Computed values

1. ScNb5C6 (scandium niobium carbide) (space group C2/m, No. 12), spin-orbit: if heavy: DFT-r2SCAN ω_log (r2SCAN, with any SOC correction) 30.0 meV, r2SCAN London penetration depth λ_L in the clean limit, including any SOC correction 49 nm, intrinsic coherence length ξ_0 (r²SCAN, SOC-corrected where applicable) 66 nm, r2SCAN Fermi-surface spread of the superconducting gap Δ_k, including any spin-orbit correction 23 %, product λ⟨ω²⟩ of EPC constant and mean square phonon frequency in r2SCAN, with any SOC correction 1265 meV²
2. Zr7N (zirconium nitride) (space group R-3, No. 148), spin-orbit: if heavy: DFT-r2SCAN ω_log (r2SCAN, with any SOC correction) 14.3 meV, r2SCAN London penetration depth λ_L in the clean limit, including any SOC correction 90 nm, intrinsic coherence length ξ_0 (r²SCAN, SOC-corrected where applicable) 27 nm, r2SCAN Fermi-surface spread of the superconducting gap Δ_k, including any spin-orbit correction 29 %, product λ⟨ω²⟩ of EPC constant and mean square phonon frequency in r2SCAN, with any SOC correction 260 meV²